DFT results

Crystal; Method; Remark; Ideal work of separation [J/m2]
antiperovskite Ti₃AlN (110)/perovskite SrBiO₃ (010) interface; r2SCAN+rVV10; this method failed a lab check: work of separation; 4.83